According to r2SCAN+U fit to orders, Monte Carlo, MnF2 (P-31m) (transition: Curie) has a Curie temperature from exchange parameters fitted to energies of magnetic configurations of 65 K. At the r2SCAN+U fit to orders, Monte Carlo level, NiMnAc2O6 (R-3) (transition: Curie) shows a Curie temperature from exchange parameters fitted to energies of magnetic configurations of 332 K.